Calculated properties

Cs<sub>2</sub>RbCdF<sub>6</sub> (space group C2/m) by HSE06 → ΔH<sub>f</sub> -2.30 eV atom⁻¹
KBaSrO<sub>6</sub>I (space group R3) by SCAN+rVV10 (remark: doubtful: it includes the strain energy of another functional's geometry) → ΔH<sub>f</sub> -1.98 eV atom⁻¹